DFT-HSE06 run on α-Al2O3, nitrogen–copper complex (N_O–Cu_i) (remark: the host may rearrange around N_O–Cu_i(-2)) finished: E(0/2-) - E_VBM = 7.63 eV, E_CBM - E(0/2-) = 0.48 eV
PBE0-1/3 run on Cs2O (space group Fm-3m, #225), cell parameters taken from Rb2O finished: calculated band-gap energy = 4.44 eV; vs experiment: Cs2O (R-3m): band gap 2.0 eV (n-type)
DFT-r2SCAN run on Sr2ScAlS5 (space group Cmc2_1, #36) finished: shortest Al–S bond length = 2.20 Å, shortest Sc–S bond length = 2.47 Å, shortest Sr–S bond length = 2.96 Å
r2SCAN+rVV10 with HSE06 band edges run on TiAlN2(001) [rock salt (100)] deposited on tetragonal BaTiO3(100) (remark: this method failed a lab check: a barrier's change between two metals on one substrate) finished: n-SBH = 0.660 eV, p-SBH = 2.62 eV
r2SCAN with the coupling to phonons run on AlSi2 (space group I4_1/amd, #141), spin-orbit: if heavy finished: Sommerfeld coefficient γ (r2SCAN, SOC-corrected where applicable) = 2.56 mJ/(mol K²)
DFT-r2SCAN run on (112) Sr3SiO5 surface (space group I4/mcm, #140), half a layer of Sr termination above O, from the bulk band edges finished: surface electron affinity χ = -2.01 eV
DFT (LDA) run on KAl2F7 (space group Cmmm, #65) finished: cell volume per atom = 10.7 Å3/atom
DFT-r2SCAN run on PrCuS2 (space group P2_1/c, #14) finished: high-frequency relative permittivity = 8.58, ionic dielectric constant = 9.63, refractive index = 2.93, birefringence = 0.147, R (below Eg) = 0.241, electronic dipole polarizability = 13.9 Å³ per formula unit
DFT-PBEsol run on FrRb2VTe4 (space group I-42m) finished: orientationally averaged effective hole mass (harmonic average) = 0.708 m_e
r2SCAN+rVV10 run on Hf2S3 (space group R-3m, #166) finished: softest optical mode frequency at q = 0 (negative if unstable) = 76.29 cm-1
DFT-r2SCAN run on (411) TbAgAs2 surface (space group Pnma, #62), As termination above As and Tb2Ag2As2 finished: work function = 4.38 eV
r2SCAN+rVV10 and r2SCAN run on Y2Ag2Te3Se (space group Cm, #8) finished: averaged LO-phonon energy ELO = 22 meV